First-principles data

Ti2Co4GaAl (P4/mmm), P4/mmm order with 100% unlike pairs by MS-B86bl -> net magnetic moment μ 0.2 Bohr magnetons per atom
CsGdHgSe3 (Cmcm, orthorhombic) by vdW-DF2 (remark: in its own antiferromagnetic order) -> net magnetic moment μ 0.0 Bohr magnetons per atom
Fe2MnNNi (P4/mmm, tetragonal) by r2SCAN -> net magnetic moment μ 1.9 Bohr magnetons per atom
In14O15 (Cm, monoclinic) by r2SCAN -> net magnetic moment μ 0.0 Bohr magnetons per atom
Co3Mg2Si (R-3m, rhombohedral) by r2SCAN (remark: the magnetic order is undecided) -> net magnetic moment μ 0.0 Bohr magnetons per atom
chalcopyrite In0.5Al0.5As by HSE06+D3 -> net magnetic moment μ 0.0 Bohr magnetons per atom
Co4TaW(10-10) surface (P-3m1, trigonal), 4.0 Å film by r2SCAN -> net magnetic moment μ 0.9 Bohr magnetons per atom
pyrochlore Mn2O7Sc2 by r²SCAN+U -> net magnetic moment μ 0.5 Bohr magnetons per atom
BiCu8In7S8Se8 (C2, monoclinic) by r²SCANh -> net magnetic moment μ 0.0 Bohr magnetons per atom
FePTi (P2_1/m, monoclinic) by r2SCAN -> net magnetic moment μ 0.2 Bohr magnetons per atom
CsLiPaCl6 (P-31c) by r²SCAN+rVV10 -> net magnetic moment μ 0.1 Bohr magnetons per atom
Cu6NiPt12 (R-3, rhombohedral) by r2SCAN -> net magnetic moment μ 0.1 Bohr magnetons per atom
CoFe9Pt2 (C2/m, monoclinic), +4.5% biaxial strain in the (001) plane, other dimensions held by PBEsol -> net magnetic moment μ 2.3 Bohr magnetons per atom
FeNbO4 (C2/m) by r²SCAN+U -> net magnetic moment μ 0.0 Bohr magnetons per atom
AgPa2Rb2Se6 (C2/m, monoclinic) by r²SCAN+rVV10 -> net magnetic moment μ 0.1 Bohr magnetons per atom
Ti4FeIr3 (I4/mmm) by r2SCAN -> net magnetic moment μ 0.0 Bohr magnetons per atom
TaAgAl (Cmme) by r2SCAN -> net magnetic moment μ 0.0 Bohr magnetons per atom
InSb2Te (P-3m1, trigonal) by LDA -> net magnetic moment μ 0.0 Bohr magnetons per atom
Fe3GeZn2 (R-3m, rhombohedral), on the lattice of Mg2Fe3Ge by WC -> net magnetic moment μ 1.0 Bohr magnetons per atom
AlCoFe2Sc2 (C2/m, monoclinic) by PBEsol -> net magnetic moment μ 0.5 Bohr magnetons per atom
eta-Ta2N3 (Pnma) by r2SCAN -> net magnetic moment μ 0.0 Bohr magnetons per atom
Ba2CrO6Sn (I4/mmm, tetragonal) by r²SCAN+U -> net magnetic moment μ 0.0 Bohr magnetons per atom
NaPu5Br12 (C2/m) by r²SCAN+rVV10 -> net magnetic moment μ 1.6 Bohr magnetons per atom
C22H24CuN4O4 (P-1, triclinic) by r²SCAN+rVV10 -> net magnetic moment μ 0.0 Bohr magnetons per atom
MnAu6Ag2 (C2/m), (100) surface, 8.6 Å film by HSE06 -> net magnetic moment μ 0.5 Bohr magnetons per atom
Co4FeNi8 (C2/m, monoclinic) by HSE12 -> net magnetic moment μ 1.3 Bohr magnetons per atom
EuV2O6 (C2/m) by r2SCAN -> net magnetic moment μ 0.8 Bohr magnetons per atom
Ag2Al2Co(11-20) surface (R3m, rhombohedral), 8.4 Å film by r²SCAN+rVV10 -> net magnetic moment μ 0.3 Bohr magnetons per atom
Cr4Gd4O11 (P1, triclinic) by r²SCAN+U -> net magnetic moment μ 0.0 Bohr magnetons per atom
BiGaO3 (Pca2_1, orthorhombic) by r²SCAN+U+rVV10 -> net magnetic moment μ 0.0 Bohr magnetons per atom
Mo6N36RbSi18Ta3 (P-6, hexagonal) by r2SCAN -> net magnetic moment μ 0.0 Bohr magnetons per atom
Fe2Mn5Ni3 (P4/mmm, tetragonal) by LDA (VWN) -> net magnetic moment μ 1.8 Bohr magnetons per atom